First-principles data

## Mg8Pd2Bi [C2/m, monoclinic]
r2SCAN results
Pd 4d projected DOS at the Fermi level (states/eV per Pd atom): 0.099
Bi 6s projected DOS at the Fermi level (states/eV per Bi atom): 0.017
Bi 6p projected DOS at the Fermi level (states/eV per Bi atom): 0.35

## RuIrF6 [P312, trigonal]
r2SCAN results
mean Bader atomic volume of ruthenium: 12.1 Å³
mean Bader atomic volume of iridium: 13.5 Å³
mean Bader atomic volume of fluorine: 11.5 Å³

## Sr2Mg6Ga3 [P-62m]
r2SCAN results
mean Bader atomic volume of strontium: 22.1 Å³
mean Bader atomic volume of magnesium: 14.1 Å³
mean Bader atomic volume of gallium: 51.9 Å³

## Sr2MgAlN3 [P-1, triclinic]
r2SCAN results
density ρ: 4.11 g/cm³
formation energy ΔEcp relative to the most competing phases: 35 meV/atom
cohesive energy: 4.38 eV per atom

## tetragonal CdGeAs2(110) with a tetragonal CdSiAs2(110) overlayer, coincidence cell 3
r²SCAN+rVV10 with HSE06 band edges results
remark: this method missed its lab check
barrier height for holes going from the film to the substrate: -0.30 eV
barrier height for electrons going from the substrate to the film: 0.70 eV

## InSbF6 [C2/m, monoclinic]
HSE06 results
calculated smallest direct band-gap energy Eg,dir: 4.86 eV
calculated band gap including spin-orbit coupling: 4.24 eV
calculated Eg^dir (with SOC): 4.83 eV

## K6CdBr8 [Fm-3m]
HSE06 results
calculated smallest direct band-gap energy Eg,dir: 4.68 eV
calculated band gap including spin-orbit coupling: 4.60 eV

## In3PAs2 [I-4m2, tetragonal]
r2SCAN results
a-axis length: 4.274 Å
lattice parameter c: 18.10 Å
density ρ: 5.277 g/cm³
nearest-neighbor distance averaged over all atoms: 2.606 Å
minimum interatomic distance: 2.578 Å

## PdAu4In2 [Cmmm, orthorhombic], neutral Pd-on-In antisite defect, 28-atom cell
HSE06 results
D(E) averaged from about 0.4 eV below to about 0.4 eV above EF: 0.296 states/eV per atom

## Sc5Sb4Te [Immm]
r²SCAN+rVV10 results
second-order elastic constant C44: 31.1 GPa
second-order elastic constant C55: 71.7 GPa
second-order elastic constant C66: 31.2 GPa

## Ta2OTe4Br10 [P-1, triclinic]
r²SCAN+rVV10 results
average QTAIM charge of Ta: 2.47 e
average QTAIM charge of O: -1.11 e
average QTAIM charge of Te: 0.35 e
average QTAIM charge of Br: -0.52 e

## Ba2ReH7 [Fmm2, orthorhombic]
HSE06 results
calculated VBM–CBM gap: 2.39 eV

## IrAsO4 [I41md]
r2SCAN results
bare intraband plasma frequency ħω_p: 1.54 eV
smallest principal Drude plasma energy ħω_p: 1.18 eV
lowest plasmon energy ħω_pl: 17.32 eV
interband absorption onset energy: 0.78 eV
opaque-surface solar absorptance α_sol: 76 %
daylight transmittance of a 10 nm film: 66 %

## orthorhombic PtSi(011)/B1 LiF(100)
r²SCAN+rVV10 results
minimum interfacial distance: 1.78 Å
interface dipole potential step ΔV: 2.38 eV

## Zr6FeZn2 [P-62m]
r2SCAN results
intraband plasma frequency: 2.98 eV
Fermi velocity vF (rms): 2.57 ×10⁵ m/s
resistivity–mean free path product (ρλ): 16.4 ×10⁻¹⁶ Ω m²
lowest plasma frequency ωp: 2.25 eV
highest plasma frequency ωp in any direction: 4.06 eV
product of resistivity and electron mean free path along the most favourable axis: 10.8 ×10⁻¹⁶ Ω m²

## Ca2RhPd3Ge4 [P-4m2, tetragonal]
r2SCAN results
ε′(633 nm): -9.9
imaginary part of the dielectric function at 633 nm: 16

## Fe2(SeO3)3 [P63/m, hexagonal]
r²SCAN+U results
formation energy per atom: -1.18 eV per atom
measured: Fe2(SeO3)3 (phase not stated): formation enthalpy -1706.2 kJ/mol, or -1.2631 eV/atom (298 K)

## CaN2F2 [C2/m, monoclinic], (001) surface, F termination above Ca, from the bulk band edges
HSE06 results
surface ionization potential (IP): 10.30 eV

## Ba4AsTe3 [Pm-3m]
PET-MAD-S 1.6 (machine-learned potential) results
longitudinal sound speed in the polycrystalline material: 3.439 km/s
isotropic aggregate VS: 1.971 km/s
ΘD (elastic): 187.2 K

## CoGe2 [Cmce, orthorhombic], +3.6% shear strain between [001] and [100]
HSE06 results
D(E) averaged from about 0.4 eV below to about 0.4 eV above EF: 0.264 states/eV per atom
strain energy Es: 3.966 meV/atom
τ_shear: 2.531 GPa

## ZnNiP2O7 [P-1, triclinic]
r²SCAN+U results
shortest P–O bond length: 1.49 Å
shortest Ni–O bond length: 2.01 Å
shortest Zn–O bond length: 2.03 Å

## CaNi3Zn2 [P6/mmm, hexagonal]
r2SCAN results
rigidity modulus: 59 GPa
elastic modulus: 151 GPa

## RbAu5 [P6/mmm, hexagonal]
r2SCAN results
rubidium 4p occupation number per atom: 6.0
barycentre of the filled part of the Rb 4p band referenced to the Fermi energy: -11.61 eV
gold 5d occupation number per atom: 9.8
barycentre of the filled part of the Au 5d band referenced to the Fermi energy: -4.27 eV

## CrAs4 [C2/c, monoclinic]
r2SCAN results
mean Bader atomic volume of chromium: 11.6 Å³
mean Bader atomic volume of arsenic: 22.3 Å³

## amorphous C43Si31H26 at 1.889 g/cm³
r²SCAN+rVV10 results
remark: a learned potential made the glass; this method failed its lab check; its conductivities tend to be low
Allen–Feldman κ at 600 K: 0.856 W/m·K

## LuAG (Lu3Al5O12), interstitial Lu
r²SCAN with HSE06 band edges results
remark: further charges may be stable
N_unpaired (q = +3): 0.00
N_unpaired (q = +2): 1
N_unpaired (q = +1): 0.00

## Yb6Cu22Zn [Immm, orthorhombic]
r2SCAN results
rigidity modulus: 38 GPa
elastic modulus: 101 GPa

## KAcPo2 [R-3m, rhombohedral]
r²SCAN+rVV10 results
shortest Ac–Po bond length: 3.42 Å
shortest K–Po bond length: 3.60 Å

## Ba3Sb2O8 [R-3m, rhombohedral]
r2SCAN results
B0: 73 GPa

## Hf3GeO8 [I-42m, tetragonal]
PBEsol results
Voigt–Reuss–Hill shear modulus: 57.42 GPa
aggregate Young's modulus Y (VRH): 158.7 GPa
elastic constant C11: 399.1 GPa
elastic constant C12: 201.8 GPa
elastic constant C13: 121.4 GPa

## Ca3In2Si3O12 [Ia-3d, cubic], O-site F, in the growth that favours it most
r²SCAN with HSE06 band edges results
defect formation enthalpy with the Fermi energy at midgap: 0.52 eV

## Hf2Zr5TaN8 [P1, triclinic]
r2SCAN results
D(E) averaged from about 0.4 eV below to about 0.4 eV above EF: 0.265 states/eV per atom